Simulation summary

At the r2SCAN+rVV10 level, KLaTeS (R3m) shows an ab-plane effective electron mass of 0.65 m₀ and a c-axis electron effective mass of 0.73 m₀. According to r2SCAN+U, RaMn2O3 (Immm, #71) has a c-axis electron effective mass of 0.31 m₀, a m_e*[100] of 0.35 m₀ and an effective electron mass in the b direction of 0.38 m₀. According to r2SCAN, CaBi4Si3O13 (P63, #173) has an ab-plane effective electron mass of 3.0 m₀ and a c-axis electron effective mass of 1.8 m₀. According to r2SCAN, Na2Cd2TeO6 (C2/m) has a m_e* (2° from c*) of 0.46 m₀ and an electron effective mass perpendicular to that direction of 0.33 m₀.